Simulation summary

| Formula | Space group | Case | Functional | Cell volume per atom [A^3/atom] |
|---|---|---|---|---|
| As3In4N | P3m1, trigonal | P = 1.5 GPa | GFN1-xTB (tight binding) | 24 |
| AgMn2Ta3 | P4/mmm, tetragonal | - | DFT-HSE06 | 15 |